Sr2Pt4In3Sb [P-4m2] was studied in r2SCAN, where its unit cell volume (Z = 1) equals 234.3 Å³.
Within r²SCAN+U, K3CdNi2F9 [P-3m1] is found to have a unit cell volume of 211.8 Å³, a number of formula units Z of 1 and a volume per atom of 14.12 Å³.
KYO2 [P6_3/mmc] was studied in PBEsol, where its unit cell volume (8 atoms) equals 125.7 Å³.
Within LDA, LiGaO2 [R-3m] is found to have a unit cell volume (hexagonal axes) of 124.7 Å³, a number of formula units Z of 3 and a volume per atom of 10.40 Å³.
Within r²SCAN0, D024 ZrPd3 [P6_3/mmc] is found to have a unit cell volume of 251.8 Å³ and a number of formula units Z of 4.
Within r2SCAN, MnHf2S4 [Fd-3m] is found to have a unit cell volume (56 atoms) of 1152 Å³.
CuAlGaO4 [Imma] was studied in HSE06, where its unit cell volume (28 atoms) equals 273.9 Å³ and its volume per atom equals 9.781 Å³.
MoMn4SiC [Cmc2_1] was studied in PBE, where its unit cell volume equals 623.3 Å³, its number of formula units Z equals 8 and its volume per atom equals 11.13 Å³.
Within PBE, MgZnTe2 [P3m1] is found to have a unit cell volume (12 atoms) of 383.3 Å³.
ZnTe [F-43m] was studied in r2SCAN, where its unit cell volume equals 226.4 Å³ and its number of atoms in the cell equals 8.
Within r2SCAN, Y2RuSn [Fm-3m] is found to have a unit cell volume (Z = 4) of 371.7 Å³.
Within r2SCAN, NbNi4As2 [P4_2/mnm] is found to have a unit cell volume (14 atoms) of 177.7 Å³.
Within r²SCAN+rVV10, Sc5N4 [R-3m] is found to have a unit cell volume (hexagonal axes) of 346.7 Å³ and a number of formula units Z of 3.
Within LDA, CaCd2As2 [P-3m1] is found to have a unit cell volume of 112.8 Å³ and a number of formula units Z of 1.
Within r2SCAN, LiSnH [P2_1/m] is found to have a unit cell volume (Z = 2) of 103.9 Å³.
Within LDA, rhombohedral BaBiO3 [R-3] is found to have a unit cell volume (hexagonal axes, 30 atoms) of 490.0 Å³.
Within r2SCAN, Os3Ir [P63/mmc] is found to have a unit cell volume (8 atoms) of 112.6 Å³.
Within r2SCAN, TiAg [Pm-3m] is found to have a unit cell volume of 34.81 Å³ and a number of atoms in the cell of 2.
Within PBEsol, CeRu4Sn6 [I-42m] is found to have a unit cell volume of 455.8 Å³, a number of formula units Z of 2 and a volume per atom of 20.72 Å³.
Within LDA, CoIn [Pm-3m] is found to have a unit cell volume of 28.06 Å³ and a number of atoms in the cell of 2.
Within PBEsol, In2GaAlSe6 [P-6m2] is found to have a unit cell volume of 243.3 Å³, a number of formula units Z of 1 and a volume per atom of 24.33 Å³.
Within HSE06, CsPO3 [P21/c] is found to have a unit cell volume of 384.4 Å³, a number of atoms in the cell of 20 and a volume per atom of 19.22 Å³.
CaLaAsTe [R3m] was studied in r2SCAN, where its unit cell volume (hexagonal axes, Z = 3) equals 374.6 Å³ and its volume per atom equals 31.22 Å³.
Within PBEsol, Co3NiSi8 [C2/m] is found to have a unit cell volume of 301.4 Å³ and a number of atoms in the cell of 24.
Within r2SCAN, BaSrSc8Ru6Sb2 [P4mm] is found to have a unit cell volume (18 atoms) of 388.1 Å³.
Ti2MoGe6 [C222] was studied in LDA, where its unit cell volume equals 267.4 Å³, its number of formula units Z equals 2 and its volume per atom equals 14.86 Å³.
face-centered cubic Pb was studied in r2SCAN, where its unit cell volume (4 atoms) equals 124.7 Å³.
Within r2SCAN, BaCdO2 [Cmcm] is found to have a unit cell volume of 324.0 Å³ and a number of atoms in the cell of 16.
Within PET-OMAD-S (machine-learned potential), Hf4CN3 [C2/m] is found to have a unit cell volume of 185.4 Å³ and a number of formula units Z of 2.
Within MACE-MPA-0+D3(BJ) (machine-learned potential), orthorhombic LaTaO4 is found to have a unit cell volume of 330.2 Å³, a number of formula units Z of 4 and a volume per atom of 13.76 Å³.
K2NaAlH6 [Fm-3m] was studied in r2SCAN, where its unit cell volume equals 520.4 Å³ and its number of formula units Z equals 4.
Within r2SCAN, cubic Laves phase CaIr2 is found to have a unit cell volume of 427.0 Å³, a number of formula units Z of 8 and a volume per atom of 17.79 Å³.